Calculated properties

Calculations on the Sr-terminated SrSnO3(010) (orthorhombic perovskite type)/Ag(111) interface with r²SCAN+rVV10 (remark: this method failed a lab check: a work of adhesion's change between two substrates) yield a work of separation of 0.70 J/m², a work of adhesion (at most twice the metal's surface energy) of 0.70 J/m² and a contact angle of 116 degrees.

With r²SCAN+rVV10, we obtain for cubic BeSe(110)/cubic Ge(111) a work of separation of 0.720 J/m², a shortest distance across of 2.27 Å and an interface dipole of -0.142 eV.

With r²SCAN+rVV10, we obtain for R-3 ZnSnF6(01-12) on P31c Si3N4(10-10) a work of separation of 2.25 J/m², a shortest distance across of 1.57 Å and an interface dipole of 1.09 eV.

With r²SCAN+rVV10, we obtain for WC-type ZrTe(10-10)/orthorhombic Ti9Se2(010), fit 2 a work of separation of 0.905 J/m², a shortest distance across of 2.73 Å and a contact potential of 0.622 eV.

Calculations on orthorhombic TiP2S6(100)/perovskite CaSnO3(010) with r²SCAN+rVV10 yield a work of separation of 0.21 J/m², a shortest distance across of 2.62 Å and an interface dipole of -0.17 eV.

Calculations on Pmmn Cu3Sn(100) on Pm-3m ScRh3(111) with r²SCAN+rVV10 yield a work of separation of 3.56 J/m², a shortest distance across of 2.62 Å and a contact potential of 0.43 eV.

Calculations on hexagonal AlB2(0001)/4H SiC(10-10) with r²SCAN+rVV10 (remark: this method failed a lab check: work of separation) yield a work of separation of 3.01 J/m².

Calculations on cubic CdF2(111)/rhombohedral NaBiO3(0001) with r²SCAN+rVV10 yield a work of separation of 0.302 J/m², a shortest distance across of 2.29 Å and an interface dipole of 0.691 eV.

Calculations on orthorhombic NiGe(101)/tetragonal La2O2Te(101) with r²SCAN+rVV10 (remark: this method failed a lab check: work of separation) yield a work of separation of 0.907 J/m².

Calculations on monoclinic Pd5B2(201)/trigonal BaMg2Bi2(10-11) with r²SCAN+rVV10 (remark: this method failed a lab check: work of separation) yield a work of separation of 1.91 J/m².

With r²SCAN+rVV10, we obtain for hexagonal Cd(0001)/cubic SrTl(100), fit 4 a work of separation of 1.19 J/m², a shortest distance across of 3.26 Å and a contact potential of 1.20 eV.

With r²SCAN+rVV10, we obtain for η′-Cu6Sn5(001)/cubic CdSe(110) (remark: this method failed a lab check: work of separation) a work of separation of 0.90 J/m².

With r²SCAN+rVV10, we obtain for fcc Pt(100)/orthorhombic PtGe2(101) a work of separation of 3.68 J/m² and a shortest distance across of 2.37 Å.

With r²SCAN+rVV10, we obtain for monoclinic HfSe3(001)/rhombohedral GeTe(11-20) a work of separation of 0.16 J/m², a shortest distance across of 2.56 Å and an interface dipole of 0.34 eV.

Calculations on rhombohedral LaAlO3(10-14)/monoclinic LaTaO4(100) with r²SCAN+rVV10 yield a work of separation of 1.56 J/m², a shortest distance across of 2.33 Å and an interface dipole of 0.794 eV.

Calculations on tetragonal Mn3Ga(001)/zinc-blende AlSb(100) with r²SCAN+rVV10 (remark: this method failed a lab check: work of separation) yield a work of separation of 1.94 J/m².